Calculated properties

With r²SCAN+rVV10, we obtain for rubidium indium telluride (RbInTe$_{2}$) in I4/mcm a unit cell volume (Z = 4) of 574.6 Å³. With GGA-PBEsol, we obtain for Sc$_{4}$CS$_{3}$ in Cmmm a unit cell volume of 255.4 Å³ and a number of formula units Z of 2. Calculations on Pb₂TmSbO₆ in #15 with r²SCAN yield a unit cell volume of 565.2 Å³, a number of formula units Z of 4 and a volume per atom of 14.13 Å³. With PW91, we obtain for L12 Rh$_{3}$Hf a unit cell volume (Z = 1) of 61.61 Å³. With GGA-PBEsol, we obtain for intermetallic Co$_{2}$NiPd in P2$_{1}$/m a unit cell volume of 92.83 Å³ and a number of formula units Z of 2. Calculations on magnesium palladium fluoride (MgPdF$_{4}$) in Cmmm with PW91 yield a unit cell volume of 155.6 Å³ and a number of atoms in the cell of 12. With BEEF-vdW, we obtain for lead tin sulfide (PbSnS$_{2}$) in Cm a unit cell volume (8 atoms) of 226.5 Å³. Calculations on B$_{7}$P$_{4}$Sb$_{3}$ in R3m with GGA-PBEsol yield a unit cell volume (hexagonal axes, 42 atoms) of 597.4 Å³. With r²SCAN, we obtain for intermetallic Co$_{3}$Ni$_{4}$ZnGa$_{4}$ in P4/mmm a unit cell volume of 281.8 Å³ and a number of atoms in the cell of 24. Calculations on GeSb$_{2}$Te in R3m with r²SCAN+rVV10 yield a unit cell volume (hexagonal axes) of 357.2 Å³ and a number of atoms in the cell of 12. With r²SCAN, we obtain for GdRuC in P-6m2 a unit cell volume (Z = 1) of 47.46 Å³. With r²SCAN, we obtain for tin germanide (SnGe$_{2}$) in I$\bar{4}$m2 a unit cell volume of 321.3 Å³ and a number of atoms in the cell of 12. Calculations on carbon in R$\bar{3}$m with LDA yield a unit cell volume (hexagonal axes) of 107.6 Å³ and a number of atoms in the cell of 12. Calculations on niobium thallium boride (NbTlB) in Cmcm with r²SCAN yield a unit cell volume (12 atoms) of 202.1 Å³ and a volume per atom of 16.84 Å³. With r²SCAN, we obtain for tantalum vanadium silicide (TaVSi) in Pnma a unit cell volume of 173.6 Å³ and a number of atoms in the cell of 12. Calculations on CsCl-type ruthenium monosilicide in Pm$\bar{3}$m with r²SCAN yield a unit cell volume of 24.72 Å³ and a number of atoms in the cell of 2.